Simulation summary

Sr8Sb4OF2 (I4/mmm) by r²SCAN+rVV10 => conventional cell volume 861.0 Å³, number of formula units Z 2